Computed values

At the PBEsol level, Sn2SiGe3 (space group Imm2) shows a cell volume (12 atoms) of 312.2 Å³.
At the vdW-DF-C09 level, Ba<sub>4</sub>BiCl<sub>5</sub> (space group Immm, No. 71) shows a cell volume of 735.3 Å³ and a number of atoms in the cell of 20.
At the r²SCAN level, WMo<sub>6</sub>Be<sub>6</sub>B<sub>8</sub> (space group P6<sub>3</sub>/m, No. 176) shows a volume of the conventional unit cell of 385.1 Å³ and a number of atoms in the cell of 42.
According to PET-OMat-S (machine-learned potential), Ta<sub>2</sub>AgO<sub>6</sub> (space group P-1, No. 2) has a unit cell volume of 124.3 Å³, a number of formula units Z of 1 and a volume per atom of 13.81 Å³.
At the r²SCAN+U level, V<sub>2</sub>(PO<sub>4</sub>)F (space group I4<sub>1</sub>/amd, No. 141) shows a volume of the unit cell (Z = 4) of 380.8 Å³.
According to PET-OMat-S (machine-learned potential), dolomite (CaMgC<sub>2</sub>O<sub>6</sub>) has a cell volume (hexagonal axes) of 331.7 Å³ and a number of atoms in the cell of 30.
According to PET-OMAD-S+D3(BJ) (machine-learned potential), Ag<sub>2</sub>HgSnS<sub>4</sub> (space group I-42m, No. 121) has a cell volume V (16 atoms) of 370.3 Å³.
According to PET-MAD-S 1.6 (machine-learned potential), ordered Ga<sub>0.2</sub>Al<sub>0.8</sub>N (space group I-4, No. 82) has a cell volume V of 212.6 Å³ and a number of atoms in the cell of 20.
According to r²SCAN, Ce<sub>2</sub>TaIr<sub>4</sub>Si<sub>3</sub> (space group P-4m2, No. 115) has a unit cell volume (Z = 1) of 177.3 Å³.
At the r²SCAN+rVV10 level, NbO<sub>2</sub>F (space group Pmma, No. 51) shows a unit cell volume of 119.2 Å³ and a number of atoms in the cell of 8.
According to PBEsol, Mg<sub>2</sub>HgSSe<sub>2</sub> (space group Cmc2<sub>1</sub>, No. 36) has a cell volume V of 619.4 Å³, a number of atoms in the cell of 24 and a volume per atom of 25.81 Å³.
According to HSE06, RuIn3 (space group P42/mnm) has a cell volume (Z = 4) of 356.8 Å³.
At the PBEsol level, KNaAgI<sub>3</sub> (space group Pmm2, No. 25) shows a unit cell volume of 228.1 Å³ and a number of atoms in the cell of 6.
According to PBEsol, Zr2TiAl (space group Fm-3m) has a unit-cell volume of 307.6 Å³ and a number of formula units Z of 4.
According to r²SCAN, Li2NiN (space group P6/mmm) has a conventional cell volume (4 atoms) of 42.76 Å³ and a volume per atom of 10.69 Å³.
At the PET-OMAD-S+D3(BJ) (machine-learned potential) level, Sc<sub>2</sub>BiSbTe<sub>6</sub> (space group Cm, No. 8) shows a cell volume V (Z = 2) of 578.1 Å³.
According to PBE, InGa<sub>3</sub>Sb<sub>4</sub> (space group P-43m, No. 215) has a unit-cell volume of 256.4 Å³ and a number of formula units Z of 1.
According to PBE, TaVS<sub>5</sub> (space group C2/m, No. 12) has a volume of the unit cell (Z = 4) of 819.0 Å³.
According to HSE06+D3(BJ), Zr<sub>2</sub>SnSSe<sub>5</sub> (space group P3m1, No. 156) has a unit-cell volume of 213.0 Å³ and a number of formula units Z of 1.
At the PBEsol level, LiLuO2 (space group R-3m) shows a volume of the unit cell (hexagonal axes, Z = 3) of 136.7 Å³.
According to LAK, Sb<sub>2</sub>O<sub>3</sub> (space group Fd-3m, No. 227) has a unit-cell volume (80 atoms) of 1518 Å³.
According to PET-OMAD-S (machine-learned potential), AgPb (space group P4/mmm, No. 123) has a volume of the conventional unit cell of 45.48 Å³, a number of atoms in the cell of 2 and a volume per atom of 22.74 Å³.
According to WC, MoRuNi<sub>2</sub> (space group I4/mmm, No. 139) has a cell volume of 99.03 Å³, a number of atoms in the cell of 8 and a volume per atom of 12.38 Å³.
According to r²SCAN, HfZrAu<sub>4</sub> (space group P4/mmm, No. 123) has a conventional cell volume of 111.4 Å³ and a number of formula units Z of 1.
According to rev-vdW-DF2, CdZnBr4 (space group P2/m) has a volume of the conventional unit cell of 163.6 Å³ and a number of atoms in the cell of 6.
According to HSE06+D3, In<sub>3</sub>GaTe<sub>10</sub> (space group Cm, No. 8) has a unit cell volume of 975.8 Å³ and a number of formula units Z of 2.
According to r²SCAN, Ta<sub>3</sub>Mo<sub>2</sub> (space group R-3m, No. 166) has a unit-cell volume (hexagonal axes, 15 atoms) of 254.0 Å³.
At the r²SCAN level, YInSc2Te2 (space group P4mm) shows a unit cell volume (6 atoms) of 159.0 Å³.
At the r²SCAN level, GdScO<sub>3</sub> (space group Pnma, No. 62) shows a unit cell volume (Z = 4) of 250.2 Å³.
According to PET-OMat-S (machine-learned potential), Ni<sub>3</sub>GeSi<sub>2</sub> (space group Pmm2, No. 25) (remark: doubtful) has a unit-cell volume (12 atoms) of 145.6 Å³.
At the r²SCAN level, AgPd(SO4)2 (space group C2/m) shows a volume of the conventional unit cell of 309.1 Å³ and a number of atoms in the cell of 24.
According to PBEsol, vacancy-ordered double perovskite Cs<sub>2</sub>SnI<sub>6</sub> has a volume of the unit cell (36 atoms) of 1543 Å³ and a volume per atom of 42.87 Å³.